DFT results

TiZr3S6Se2 in R-3m
functional: r2SCAN
ΔH$_{f}$: -1.7 eV per atom

Ti$_{2}$Pd$_{5}$Pt in Pbam
functional: r2SCAN
ΔH$_{f}$: -0.7 eV per atom

Ca$_{2}$AgGa$_{3}$ in Cm
functional: r2SCAN
ΔH$_{f}$: -0.5 eV per atom

TlInS2-III in P63/mmc
functional: r2SCAN+rVV10
ΔH$_{f}$: -0.7 eV per atom